[r2SCAN] triclinic Cr1 Mg2 N3 (-1 1 1) [P-1]: WF = 3.8 eV
[r2SCAN] La2MgCu2 [P4/mbm]: superconducting gap parameter Δ = 0.49 meV, relative spread of SC gap values = 19 %, λL = 77 nm, superconducting coherence length = 83 nm, phonon-enhanced Sommerfeld coefficient = 19 mJ/(K² mol of formula units), DOS at EF summed over both spin channels = 0.92 per eV per atom